PdInGa2 (Cmcm); r²SCAN (remark: metallic, and in good metals electrons carry most of the heat); Pugh's ductility index (B/G) 2.62; P-wave velocity V$_P$ 4.10 km s⁻¹; transverse sound velocity 2.06 km s⁻¹; mean sound velocity v$_m$ 2.31 km s⁻¹; θ$_D$ 262 K; minimum lattice thermal conductivity 0.66 W/m·K